1. orthorhombic YSc₂InN₄ (space group No. 25): SevenNet-0 (machine-learned potential) unit cell volume 102.0 Å³, number of formula units Z 1, volume per atom 12.75 Å³
2. cubic PbTiF₆ (space group No. 225): r2SCAN+rVV10+SOC unit cell volume (32 atoms) 639.3 Å³